Calculated properties

TiVPd2Si4 (P4/mmm) by PBEsol+DMFT → Sommerfeld parameter γ 16.040 mJ/(mol K²)
tetragonal HfPd9V2 (I4/mmm, no. 139) by r2SCAN meta-GGA → convex hull distance ΔE_hull 24 meV atom⁻¹, cohesive energy per atom 4.84 eV/atom, N(E_F) 0.35 per eV per atom, unrenormalized Sommerfeld coefficient γ_0 10.0 mJ/(mol K²), theoretical density 11.4 g cm⁻³, formation energy E_f calculated with spin–orbit coupling (SOC) -0.453 eV/atom
tetragonal AsGaTa (P4/nmm, no. 129) by r2SCAN, harmonic → first phonon band gap edge ratio from r2SCAN (upper/lower, 1 when there is no gap) 1, zero-point energy (r2SCAN) 31.1 meV atom⁻¹, S_vib(298 K, r2SCAN) 97.5 J/(mol K)
GaAlSb2 (P3m1) by DFT (PBEsol) → lowest optical-branch frequency at the BZ center (negative for an imaginary mode) 40.68 cm-1, mean coefficient of linear thermal expansion at T = 300 K 4.727 ppm/°C, basal-plane linear expansion coefficient α_⊥ at 300 K 4.640 ppm/°C, c-axis coefficient of thermal expansion (CTE) at 300 K 4.901 ppm/°C, heat-capacity-weighted average of the mode Grüneisen parameters at 300 K 0.559, isobaric heat capacity C_p at T = 300 K 93.36 J/(mol K)
ScMnGe (P4/nmm) by r2SCAN meta-GGA → convex hull distance ΔE_hull 25 meV atom⁻¹, cohesive energy per atom 4.37 eV/atom, N(E_F) 0.74 per eV per atom, unrenormalized Sommerfeld coefficient γ_0 5.22 mJ/(mol K²), theoretical density 5.47 g cm⁻³
orthorhombic Ge2HoPt (Immm, no. 71) by r2SCAN meta-GGA (remark: 4f levels left out) → convex hull distance ΔE_hull 10 meV atom⁻¹, N(E_F) 0.26 per eV per atom, unrenormalized Sommerfeld coefficient γ_0 2.48 mJ/(mol K²), theoretical density 10.99 g cm⁻³, formation energy E_f calculated with spin–orbit coupling (SOC) -0.910 eV/atom
Ni5Sb2:Au (6 Au_Ni per 20 Ni sites) by r2SCAN meta-GGA (remark: it fails the test of stability) → relative formation volume -14.78 %, ΔH_f -0.0446 eV/atom, E(compound) − E(competing phases) 0.1012 eV/atom
AgZn by r2SCAN meta-GGA → relative formation volume -2.30 %, ΔH_f -5.98 kJ/mol, E(compound) − E(competing phases) -0.40 kJ/mol
Zr3BN5 (Pnma) by PET-MAD, harmonic, on a structure that the potential relaxed and DFT didn't → edge ratio ν_high/ν_low of the lowest-lying vibrational band gap predicted by an ML potential (1 for a gapless spectrum) 1.3, zero-point energy from a machine-learned potential 82.5 meV atom⁻¹, vibrational entropy at 298 K by a learned potential 151.2 J/(mol K)
trigonal AuInNi2Sn4 (P-3m1, no. 164), (11-20) plane strained biaxially by -1% by PBEsol+DMFT → Sommerfeld parameter γ 8.408 mJ/(mol K²)
tetragonal MoTa3W2 (P4/mmm, no. 123) by PBEsol+DMFT → Sommerfeld parameter γ 10.902 mJ/(mol K²)
tetragonal AlMn3Pd4 (I4/mmm, no. 139) by r2SCAN meta-GGA → convex hull distance ΔE_hull 28 meV atom⁻¹, cohesive energy per atom 4.32 eV/atom, N(E_F) 0.30 per eV per atom, unrenormalized Sommerfeld coefficient γ_0 5.68 mJ/(mol K²), theoretical density 8.73 g cm⁻³
Ta4AlGeC2 (P-6m2) by r2SCAN meta-GGA → convex hull distance ΔE_hull 37 meV atom⁻¹, cohesive energy per atom 7.36 eV/atom, N(E_F) 0.33 per eV per atom, unrenormalized Sommerfeld coefficient γ_0 6.16 mJ/(mol K²), theoretical density 12.38 g cm⁻³, formation energy E_f calculated with spin–orbit coupling (SOC) -0.541 eV/atom
rhombohedral Al12GaMg16 (R3m, no. 160) by r2SCAN meta-GGA → convex hull distance ΔE_hull 20 meV atom⁻¹, cohesive energy per atom 2.54 eV/atom, N(E_F) 0.35 per eV per atom, unrenormalized Sommerfeld coefficient γ_0 23.8 mJ/(mol K²), theoretical density 2.29 g cm⁻³
orthorhombic MgSiSr (Pnma, no. 62) by DFT (PBEsol) → lowest optical-branch frequency at the BZ center (negative for an imaginary mode) 87.03 cm-1, mean coefficient of linear thermal expansion at T = 300 K 15.29 ppm/°C, heat-capacity-weighted average of the mode Grüneisen parameters at 300 K 1.352, isobaric heat capacity C_p at T = 300 K 71.25 J/(mol K), absolute entropy at 298.15 K 95.64 J/(mol K)
monoclinic IrPTe (P21/c, no. 14) by r2SCAN meta-GGA → vib. entropy (50 K) 5.7 J/(mol K), vib. entropy (100 K) 23.7 J/(mol K), vib. entropy (200 K) 57.6 J/(mol K), vib. entropy (298 K) 83.1 J/(mol K), vib. entropy (600 K) 132.3 J/(mol K), vib. entropy (1000 K) 169.8 J/(mol K)
L12 CrNi3 by r2SCAN meta-GGA → convex hull distance ΔE_hull 22 meV atom⁻¹, cohesive energy per atom 4.34 eV/atom, N(E_F) 1.03 per eV per atom, unrenormalized Sommerfeld coefficient γ_0 9.76 mJ/(mol K²), theoretical density 8.62 g cm⁻³
cubic La2O7Zr2 (Fd-3m, no. 227) by a learned potential, harmonic, at constant volume, without any electrons' part, on a structure that the potential relaxed and DFT didn't → harmonic heat capacity at 298 K by a learned potential 219 J/(mol K)
amorphous Ge0.05Te0.62Se0.33 by r2SCAN+rVV10 (remark: a learned potential made the glass) → phonon entropy S_ph (T = 300 K) 5.88 k_B per atom, zero-point energy 19.3 meV atom⁻¹
tetragonal Al8Ni (I4/mmm, no. 139) by r2SCAN meta-GGA → convex hull distance ΔE_hull 84 meV atom⁻¹, cohesive energy per atom 3.81 eV/atom, N(E_F) 0.41 per eV per atom, unrenormalized Sommerfeld coefficient γ_0 8.73 mJ/(mol K²), theoretical density 3.37 g cm⁻³
rhombohedral Au2Pd7Y3 (R-3m, no. 166) by r2SCAN meta-GGA → convex hull distance ΔE_hull 164 meV atom⁻¹, cohesive energy per atom 4.73 eV/atom, N(E_F) 0.41 per eV per atom, unrenormalized Sommerfeld coefficient γ_0 11.5 mJ/(mol K²), theoretical density 10.45 g cm⁻³, formation energy E_f calculated with spin–orbit coupling (SOC) -0.736 eV/atom
tetragonal TaTi2Zn (P4/mmm, no. 123) by r2SCAN meta-GGA → convex hull distance ΔE_hull 41 meV atom⁻¹, cohesive energy per atom 4.80 eV/atom, N(E_F) 0.71 per eV per atom, unrenormalized Sommerfeld coefficient γ_0 6.72 mJ/(mol K²), theoretical density 8.46 g cm⁻³, formation energy E_f calculated with spin–orbit coupling (SOC) -0.099 eV/atom
tetragonal Fe2O7Sr3 (I4/mmm, no. 139) by r2SCAN+U → constant-volume heat capacity (Cv, 50 K) 36 J/(mol K), constant-volume heat capacity (Cv, 100 K) 113 J/(mol K), constant-volume heat capacity (Cv, 200 K) 211 J/(mol K), constant-volume heat capacity (Cv, 298 K) 252 J/(mol K), constant-volume heat capacity (Cv, 600 K) 286 J/(mol K), constant-volume heat capacity (Cv, 1000 K) 294 J/(mol K)
tetragonal AsClNbO5Rb (P4/nmm, no. 129) by r2SCAN meta-GGA → constant-volume heat capacity (Cv, 50 K) 54.9 J/(mol K), constant-volume heat capacity (Cv, 100 K) 99.9 J/(mol K), constant-volume heat capacity (Cv, 200 K) 148.5 J/(mol K), constant-volume heat capacity (Cv, 298 K) 173.7 J/(mol K), constant-volume heat capacity (Cv, 600 K) 206.1 J/(mol K), constant-volume heat capacity (Cv, 1000 K) 216.9 J/(mol K)